{"compound": "orthorhombic Y3Ni2Si2", "space_group": "Immm", "method": "DFT-r2SCAN", "Y 4d electron count per atom (filled states)": 2.0, "occupied Y 4d band centre relative to E_F [eV]": -2.12, "Ni 3d electron count per atom (filled states)": 8.9, "occupied Ni 3d band centre relative to E_F [eV]": -2.01, "Si 3p electron count per atom (filled states)": 3.3, "occupied Si 3p band centre relative to E_F [eV]": -2.47}
{"compound": "orthorhombic YPdSi", "space_group": "Imm2", "method": "DFT-r2SCAN", "Y 4d electron count per atom (filled states)": 2.1, "occupied Y 4d band centre relative to E_F [eV]": -2.67, "Pd 4d electron count per atom (filled states)": 9.2, "occupied Pd 4d band centre relative to E_F [eV]": -3.71, "Si 3p electron count per atom (filled states)": 3.1, "occupied Si 3p band centre relative to E_F [eV]": -2.88}
{"compound": "rhombohedral KNaAl2H8", "space_group": "R-3m", "method": "DFT-r2SCAN", "K 3p electron count per atom (filled states)": 6.0, "centroid of the occupied K 3p PDOS (E_VBM = 0) [eV]": -12.02, "Al 3p electron count per atom (filled states)": 1.9, "centroid of the occupied Al 3p PDOS (E_VBM = 0) [eV]": -1.09, "H 1s electron count per atom (filled states)": 1.3, "centroid of the occupied H 1s PDOS (E_VBM = 0) [eV]": -1.47}
{"compound": "monoclinic La3Ni4Si2", "space_group": "C2/m", "method": "DFT-r2SCAN", "Si 3p electron count per atom (filled states)": 3.0, "occupied Si 3p band centre relative to E_F [eV]": -3.01}
{"compound": "trigonal RbLiBiF6", "space_group": "P-31c", "method": "DFT-r2SCAN", "Rb 4p electron count per atom (filled states)": 6.0, "centroid of the occupied Rb 4p PDOS (E_VBM = 0) [eV]": -8.41, "Bi 6s electron count per atom (filled states)": 1.5, "centroid of the occupied Bi 6s PDOS (E_VBM = 0) [eV]": -8.21, "Bi 6p electron count per atom (filled states)": 0.9, "centroid of the occupied Bi 6p PDOS (E_VBM = 0) [eV]": -4.91}
{"compound": "monoclinic Y2PdSn3", "space_group": "Cm", "method": "DFT-r2SCAN", "Y 4d electron count per atom (filled states)": 2.1, "occupied Y 4d band centre relative to E_F [eV]": -2.06, "Pd 4d electron count per atom (filled states)": 9.3, "occupied Pd 4d band centre relative to E_F [eV]": -3.41, "Sn 5s electron count per atom (filled states)": 1.4, "occupied Sn 5s band centre relative to E_F [eV]": -7.68}
{"compound": "monoclinic Y2Cu7In3", "space_group": "P2/m", "method": "DFT-r2SCAN", "Y 4d electron count per atom (filled states)": 2.1, "occupied Y 4d band centre relative to E_F [eV]": -2.17, "Cu 3d electron count per atom (filled states)": 9.7, "occupied Cu 3d band centre relative to E_F [eV]": -3.11, "In 5s electron count per atom (filled states)": 1.2, "occupied In 5s band centre relative to E_F [eV]": -6.29}
{"compound": "triclinic LiW6CCl18", "space_group": "P1", "method": "r²SCAN+U", "W 5d electron count per atom (filled states)": 4.5, "C 2p electron count per atom (filled states)": 3.4, "centroid of the occupied C 2p PDOS (E_VBM = 0) [eV]": -3.93, "Cl 3p electron count per atom (filled states)": 5.3, "centroid of the occupied Cl 3p PDOS (E_VBM = 0) [eV]": -3.05}
{"compound": "orthorhombic Ta14NbMo", "space_group": "Cmmm", "method": "DFT-r2SCAN", "Ta 5d electron count per atom (filled states)": 4.0, "occupied Ta 5d band centre relative to E_F [eV]": -1.75, "Nb 4d electron count per atom (filled states)": 4.4, "occupied Nb 4d band centre relative to E_F [eV]": -1.73, "Mo 4d electron count per atom (filled states)": 5.3, "occupied Mo 4d band centre relative to E_F [eV]": -1.90}
{"compound": "orthorhombic RePOCl8", "space_group": "Pnma", "method": "r²SCAN+rVV10", "Re 5d electron count per atom (filled states)": 4.8, "centroid of the occupied Re 5d PDOS (E_VBM = 0) [eV]": -3.84, "P 3p electron count per atom (filled states)": 1.4, "centroid of the occupied P 3p PDOS (E_VBM = 0) [eV]": -7.19, "O 2p electron count per atom (filled states)": 4.9, "centroid of the occupied O 2p PDOS (E_VBM = 0) [eV]": -5.12}
{"compound": "orthorhombic Mn8Ge2B3", "space_group": "Pmmn", "method": "DFT-r2SCAN", "Mn 3d electron count per atom (filled states)": 5.7, "occupied Mn 3d band centre relative to E_F [eV]": -2.64, "Ge 4s electron count per atom (filled states)": 1.5, "occupied Ge 4s band centre relative to E_F [eV]": -9.66, "Ge 4p electron count per atom (filled states)": 3.3, "occupied Ge 4p band centre relative to E_F [eV]": -4.00}
{"compound": "rhombohedral Ba3UZrS6", "space_group": "R-3c", "method": "r²SCAN+rVV10", "S 3p electron count per atom (filled states)": 5.0, "centroid of the occupied S 3p PDOS (E_VBM = 0) [eV]": -3.79}
{"compound": "CaC2-type YC2", "method": "DFT-r2SCAN", "Y 4d electron count per atom (filled states)": 1.8, "occupied Y 4d band centre relative to E_F [eV]": -4.38, "C 2p electron count per atom (filled states)": 3.1, "occupied C 2p band centre relative to E_F [eV]": -5.14}
{"compound": "tetragonal LaRhPdGa2", "space_group": "I-4m2", "method": "DFT-r2SCAN", "Pd 4d electron count per atom (filled states)": 9.2, "occupied Pd 4d band centre relative to E_F [eV]": -3.68, "Ga 4s electron count per atom (filled states)": 1.1, "occupied Ga 4s band centre relative to E_F [eV]": -6.86, "Ga 4p electron count per atom (filled states)": 2.1, "occupied Ga 4p band centre relative to E_F [eV]": -2.79}
{"compound": "rhombohedral KBrF6", "space_group": "R-3m", "method": "DFT-r2SCAN", "K 3p electron count per atom (filled states)": 6.0, "centroid of the occupied K 3p PDOS (E_VBM = 0) [eV]": -10.22, "Br 4p electron count per atom (filled states)": 2.2, "centroid of the occupied Br 4p PDOS (E_VBM = 0) [eV]": -7.18, "F 2p electron count per atom (filled states)": 5.4, "centroid of the occupied F 2p PDOS (E_VBM = 0) [eV]": -2.76}
{"compound": "La3Cu2Al2", "space_group": "Immm", "method": "DFT-r2SCAN", "La 5d electron count per atom (filled states)": 2.3, "occupied La 5d band centre relative to E_F [eV]": -1.71, "La 4f electron count per atom (filled states)": 0.1, "occupied La 4f band centre relative to E_F [eV]": -1.17, "Cu 3d electron count per atom (filled states)": 9.7, "occupied Cu 3d band centre relative to E_F [eV]": -3.03}